Calculations on Sc3MgPtP5 [R3m, No. 160] with r²SCAN+rVV10 yield a volume of the unit cell (hexagonal axes) of 547.8 Å³ and a number of atoms in the cell of 30.
Calculations on VNbO4 [Cmmm] with r2SCAN yield a volume of the unit cell of 132.4 Å³ and a number of formula units Z of 2.